{"compound": "Cu2ZnGeTeSe3", "space_group": "#8", "method": "HSE06", "electron effective mass m* [m0]": 0.10}
{"compound": "orthorhombic Ag2SO4", "space_group": "Fddd", "system": "electrons", "method": "r2SCAN + spin-orbit coupling", "maximum power factor divided by relaxation time at 300 K [×10¹⁰ W/(m K² s)]": 2.9, "maximum power factor divided by relaxation time at 600 K [×10¹⁰ W/(m K² s)]": 8.0, "maximum power factor divided by relaxation time at 900 K [×10¹⁰ W/(m K² s)]": 14}